Simulation summary

When KAuO2 (Pmmm) is measured, the density is 7.06 g/cm³ (X-ray powder diffraction). We ran DFT (r2SCAN) on KAuO$_{2}$ (potassium aurate(III)) (No. 47) and found that its energy above hull is 6 meV/atom, its cohesive energy is 3.40 eV/atom, its density is 7.01 g/cm³ and its formation energy with spin-orbit coupling is -0.936 eV/atom.
We ran r2SCAN+rVV10 on TiOS (No. 11) and found that its energy above hull is 101 meV/atom, its cohesive energy is 5.96 eV/atom and its density is 3.23 g/cm³.
We ran DFT (r2SCAN) on Na$_{2}$In(CO$_{3}$)(PO$_{4}$) (No. 11) and found that its energy above hull is 20 meV/atom, its cohesive energy is 5.04 eV/atom and its density is 3.29 g/cm³.
When K$_{2}$Na$_{2}$NpO$_{4}$ (No. 12) is calculated with r2SCAN+U, the energy above hull is 23 meV/atom and the density is 4.43 g/cm³.
We ran r2SCAN+rVV10 on K$_{4}$BaBr$_{6}$ (No. 63) and found that its energy above hull is 30 meV/atom, its cohesive energy is 3.45 eV/atom and its density is 3.28 g/cm³.
We ran r2SCAN+rVV10 on C2H5ClN4 (P21/c) and found that its energy above hull is 291 meV/atom, its cohesive energy is 4.08 eV/atom and its density is 1.57 g/cm³.
When C26H32F2S2 (P-1) is calculated with r2SCAN+rVV10, the energy above hull is 114 meV/atom, the cohesive energy is 4.72 eV/atom and the density is 1.37 g/cm³.
When Cs$_{3}$Ca$_{2}$NpSe$_{6}$ (No. 12) is calculated with r2SCAN+rVV10, the energy above hull is 37 meV/atom, the cohesive energy is 4.07 eV/atom and the density is 5.05 g/cm³.
We ran r2SCAN+U on CsBaCr$_{3}$F$_{12}$ (No. 15) and found that its energy above hull is 1 meV/atom and its density is 4.13 g/cm³.
When BaY$_{2}$Mo$_{4}$O$_{16}$ (No. 15) is calculated with DFT (r2SCAN), the energy above hull is 0.0 meV/atom, the cohesive energy is 6.15 eV/atom and the density is 4.98 g/cm³.
We ran DFT (r2SCAN) on Ag$_{2}$H$_{2}$F$_{5}$ (No. 12) and found that its energy above hull is 46 meV/atom, its cohesive energy is 3.05 eV/atom and its density is 4.34 g/cm³.
We ran DFT (r2SCAN) on KNaRuO4 (P21/m) and found that its energy above hull is 74 meV/atom, its cohesive energy is 4.21 eV/atom and its density is 3.14 g/cm³.